Computed values

rev-vdW-DF2 run on CoTeCl (P21/m, No. 11) finished: unit cell volume = 126.7 Å³, number of atoms in the cell = 6
r2SCAN+rVV10 run on Ni2MnGeO6 (C2/m, No. 12) finished: cell volume (20 atoms) = 197.4 Å³, volume per atom = 9.870 Å³
HSEsol run on Fe-Ni-Ga compound Fe5NiGa2 (I4/mmm, No. 139) (remark: doubtful: the cell isn't fully relaxed) finished: unit cell volume = 194.5 Å³, number of atoms in the cell = 16, volume per atom = 12.16 Å³
r²SCAN run on calcium scandium zirconium oxide (CaSc2ZrO6) (R3, No. 146) finished: conventional cell volume (hexagonal axes) = 375.2 Å³, number of formula units Z = 3